Simulation summary

## triclinic Al₃CuSiAs₄Se in P1
DFT-r2SCAN results
formation energy: -0.48 eV per atom

## Tl2ZrO3 in Pnma
DFT-r2SCAN results
formation energy: -2.19 eV per atom

## orthorhombic ScCuSrTe₃ in Cmcm
DFT-r2SCAN results
formation energy: -1.30 eV per atom

## trigonal NiCuCo₄Ru₆ in P3m1, 2 + 2 superlattice
MACE-MPA-0 (machine-learned potential) results
formation energy: 0.13 eV per atom

## cubic Ga₅Sc₃O₁₂ in Ia3̄d
DFT-r2SCAN results
formation energy: -2.70 eV per atom

## tetragonal Pd₂Zr₂Hf₂AgMg in P4mm, 3 + 3 superlattice
PET-MAD-S 1.6 (machine-learned potential) results
formation energy: -0.38 eV per atom

## orthorhombic WNbZr in Imma
rev-vdW-DF2 results
remark: doubtful: it includes the strain energy of another functional's geometry
formation energy: -0.03 eV per atom

## orthorhombic CuPd₂Ca₂ in Immm
DFT-r2SCAN results
formation energy: -0.58 eV per atom

## RhCu4 in I4/m
DFT-r2SCAN results
formation energy: 0.02 eV per atom

## cubic Zn₂AgZr in Fm3̄m
DFT-HSE06 results
remark: doubtful: it includes the strain energy of another functional's geometry
formation energy: -0.16 eV per atom

## orthorhombic ZrHf₂ in Cmcm
DFT-r2SCAN results
formation energy: 0.00 eV per atom

## tetragonal NbLaS₄ in I4₁/a
MACE-MPA-0 (machine-learned potential) results
formation energy: -1.33 eV per atom